First-principles data

At the r²SCAN level, TaVWMo3 (No. 11) shows an energy above hull (E_hull) of 62 meV/atom, a cohesive energy per atom of 6.34 eV atom⁻¹, a DOS(EF) of 0.49 per eV per atom, a band-structure Sommerfeld coefficient γ_band of 6.96 mJ/(mol K²), a theoretical density of 12.46 g/cm³ and a ΔEf with SOC of -0.085 eV atom⁻¹. At the r²SCAN level, Hf5In3P (P63/mcm) shows an energy above hull (E_hull) of 0.0 meV/atom, a cohesive energy per atom of 5.26 eV atom⁻¹, a DOS(EF) of 0.51 per eV per atom, a band-structure Sommerfeld coefficient γ_band of 10.80 mJ/(mol K²), a theoretical density of 11.3 g/cm³ and a ΔEf with SOC of -0.551 eV atom⁻¹. According to r²SCAN, TaCo2Al5 (No. 139) has an energy above hull (E_hull) of 25 meV/atom, a cohesive energy per atom of 4.85 eV atom⁻¹, a DOS(EF) of 0.14 per eV per atom, a band-structure Sommerfeld coefficient γ_band of 2.56 mJ/(mol K²), a theoretical density of 6.68 g/cm³ and a ΔEf with SOC of -0.426 eV atom⁻¹. At the r²SCAN level, Zr4Ni (No. 2) shows an energy above hull (E_hull) of 48 meV/atom, a cohesive energy per atom of 5.62 eV atom⁻¹, a DOS(EF) of 1.01 per eV per atom, a band-structure Sommerfeld coefficient γ_band of 11.90 mJ/(mol K²) and a theoretical density of 6.85 g/cm³. At the r²SCAN level, Y2RuZn2 (Immm) shows an energy above hull (E_hull) of 41 meV/atom, a cohesive energy per atom of 3.87 eV atom⁻¹, a DOS(EF) of 0.61 per eV per atom, a band-structure Sommerfeld coefficient γ_band of 7.20 mJ/(mol K²) and a theoretical density of 6.75 g/cm³. At the r²SCAN level, La8RhPt5 (No. 82) shows an energy above hull (E_hull) of 5 meV/atom, a cohesive energy per atom of 5.72 eV atom⁻¹, a DOS(EF) of 1.05 per eV per atom, a band-structure Sommerfeld coefficient γ_band of 34.7 mJ/(mol K²), a theoretical density of 9.56 g/cm³ and a ΔEf with SOC of -1.031 eV atom⁻¹. According to r²SCAN, V5Mn6Ga (Immm) has an energy above hull (E_hull) of 0.0 meV/atom, a cohesive energy per atom of 4.05 eV atom⁻¹, a DOS(EF) of 0.48 per eV per atom, a band-structure Sommerfeld coefficient γ_band of 13.7 mJ/(mol K²) and a theoretical density of 6.77 g/cm³. At the r²SCAN level, BaMg6In4 (No. 187) shows an energy above hull (E_hull) of 9 meV/atom, a cohesive energy per atom of 2.26 eV atom⁻¹, a DOS(EF) of 0.29 per eV per atom, a band-structure Sommerfeld coefficient γ_band of 7.5 mJ/(mol K²) and a theoretical density of 4.34 g/cm³. At the r²SCAN level, Sr4Pt9Al13 (No. 187) shows an energy above hull (E_hull) of 0.0 meV/atom, a cohesive energy per atom of 5.06 eV atom⁻¹, a DOS(EF) of 0.41 per eV per atom, a band-structure Sommerfeld coefficient γ_band of 25.0 mJ/(mol K²), a theoretical density of 8.39 g/cm³ and a ΔEf with SOC of -1.011 eV atom⁻¹. At the r²SCAN level, Ba2Pt4In3Sb (No. 115) shows an energy above hull (E_hull) of 23 meV/atom, a cohesive energy per atom of 4.48 eV atom⁻¹, a DOS(EF) of 0.37 per eV per atom, a band-structure Sommerfeld coefficient γ_band of 8.6 mJ/(mol K²), a theoretical density of 10.33 g/cm³ and a ΔEf with SOC of -0.792 eV atom⁻¹. According to r2SCAN+rVV10, Ag2AuAsSe4 (No. 82) has an energy above hull (E_hull) of 124 meV/atom, a cohesive energy per atom of 3.01 eV atom⁻¹, a DOS(EF) of 0.015 per eV per atom, a band-structure Sommerfeld coefficient γ_band of 0.32 mJ/(mol K²), a theoretical density of 6.54 g/cm³ and a ΔEf with SOC of 0.001 eV atom⁻¹. At the r²SCAN level, V5Rh6Ge (No. 71) shows an energy above hull (E_hull) of 0.0 meV/atom, a cohesive energy per atom of 5.48 eV atom⁻¹, a DOS(EF) of 0.34 per eV per atom, a band-structure Sommerfeld coefficient γ_band of 9.6 mJ/(mol K²) and a theoretical density of 9.61 g/cm³. At the r²SCAN level, Sc3Zr3MnAs2 (P-62m) shows an energy above hull (E_hull) of 76 meV/atom, a cohesive energy per atom of 4.93 eV atom⁻¹, a DOS(EF) of 0.87 per eV per atom, a band-structure Sommerfeld coefficient γ_band of 18.45 mJ/(mol K²) and a theoretical density of 5.55 g/cm³. At the r²SCAN level, LaNiSi2 (Cmmm) shows an energy above hull (E_hull) of 69 meV/atom, a cohesive energy per atom of 5.24 eV atom⁻¹, a DOS(EF) of 0.47 per eV per atom, a band-structure Sommerfeld coefficient γ_band of 4.44 mJ/(mol K²) and a theoretical density of 5.82 g/cm³. According to r²SCAN, Sr3Al2Ge4 (C2/m) has an energy above hull (E_hull) of 76 meV/atom, a cohesive energy per atom of 3.64 eV atom⁻¹, a DOS(EF) of 0.39 per eV per atom, a band-structure Sommerfeld coefficient γ_band of 8.19 mJ/(mol K²) and a theoretical density of 4.42 g/cm³. At the r²SCAN level, HoCoC2 (No. 38) shows an energy above hull (E_hull) of 0.0 meV/atom, a DOS(EF) of 0.35 per eV per atom, a band-structure Sommerfeld coefficient γ_band of 3.28 mJ/(mol K²) and a theoretical density of 8.80 g/cm³. According to r²SCAN, Cu4Sn2S5 (No. 166) has an energy above hull (E_hull) of 119 meV/atom, a cohesive energy per atom of 3.64 eV atom⁻¹, a DOS(EF) of 0.49 per eV per atom, a band-structure Sommerfeld coefficient γ_band of 12.9 mJ/(mol K²), a theoretical density of 5.21 g/cm³ and a ΔEf with SOC of -0.282 eV atom⁻¹. At the r²SCAN level, Sr2Mg5Zn4 (No. 12) shows an energy above hull (E_hull) of 65 meV/atom, a cohesive energy per atom of 1.74 eV atom⁻¹, a DOS(EF) of 0.55 per eV per atom, a band-structure Sommerfeld coefficient γ_band of 14.3 mJ/(mol K²) and a theoretical density of 3.37 g/cm³. At the r²SCAN level, Pd8Cu2Al (No. 12) shows an energy above hull (E_hull) of 25 meV/atom, a cohesive energy per atom of 4.29 eV atom⁻¹, a DOS(EF) of 0.80 per eV per atom, a band-structure Sommerfeld coefficient γ_band of 20.8 mJ/(mol K²) and a theoretical density of 10.69 g/cm³. According to r²SCAN, HfZrN2 (P4/mmm) has an energy above hull (E_hull) of 64 meV/atom, a cohesive energy per atom of 7.31 eV atom⁻¹, a DOS(EF) of 0.31 per eV per atom, a band-structure Sommerfeld coefficient γ_band of 2.96 mJ/(mol K²), a theoretical density of 10.46 g/cm³ and a ΔEf with SOC of -1.903 eV atom⁻¹. According to r²SCAN, orthorhombic Cu4SnS4 has an energy above hull (E_hull) of 55 meV/atom, a cohesive energy per atom of 3.74 eV atom⁻¹, a DOS(EF) of 0.006 per eV per atom, a band-structure Sommerfeld coefficient γ_band of 0.126 mJ/(mol K²), a theoretical density of 5.06 g/cm³ and a ΔEf with SOC of -0.330 eV atom⁻¹. Experimentally, Cu4SnS4 (Pnma) has a density of 4.86 g/cm³ (β, orthorhombic, from X-rays) and a formation enthalpy of -327.7 kJ/mol (298 K, EMF). At the r²SCAN level, Ca2Au3Zn5 (No. 115) shows an energy above hull (E_hull) of 93 meV/atom, a cohesive energy per atom of 2.59 eV atom⁻¹, a DOS(EF) of 0.37 per eV per atom, a band-structure Sommerfeld coefficient γ_band of 8.7 mJ/(mol K²), a theoretical density of 8.52 g/cm³ and a ΔEf with SOC of -0.417 eV atom⁻¹. At the r²SCAN level, CrNpOS2 (C2/m) shows an energy above hull (E_hull) of 0.0 meV/atom, a cohesive energy per atom of 5.45 eV atom⁻¹, a DOS(EF) of 0.03 per eV per atom, a band-structure Sommerfeld coefficient γ_band of 0.35 mJ/(mol K²), a theoretical density of 7.40 g/cm³ and a ΔEf with SOC of -2.099 eV atom⁻¹. According to r²SCAN, Sc2MgGaC (No. 123) has an energy above hull (E_hull) of 68 meV/atom, a cohesive energy per atom of 4.54 eV atom⁻¹, a DOS(EF) of 0.53 per eV per atom, a band-structure Sommerfeld coefficient γ_band of 6.20 mJ/(mol K²) and a theoretical density of 3.75 g/cm³.